First-principles data

Within DFT-PBEsol, Mg2CdZnTe4 [P-4m2] ((110) in-plane biaxial strain of +2%) is found to have an elastic strain energy of 3.077 meV per atom and a mean in-plane stress σ∥ (positive = tensile) of 0.777 GPa.
Hf2S [P63/mmc] (-0.75% biaxial strain in the (0001) plane) was studied in DFT-HSE06, where its elastic strain energy equals 1.761 meV per atom and its mean in-plane stress σ∥ (positive = tensile) equals -1.980 GPa.